DFT results

* Zn2GaCr3Te8 [#166]: r2SCAN+rVV10 net magnetic moment 0.00 μB per formula unit
* Co3Zn [#166]: HSEsol (remark: another spin order may be lower) net magnetic moment 5.53 μB per formula unit
* VCrSi4 [P4/mmm]: r2SCAN net magnetic moment 0.00 μB per formula unit
* Na2HgSiO4 [#7]: HSEsol net magnetic moment 0.00 μB per formula unit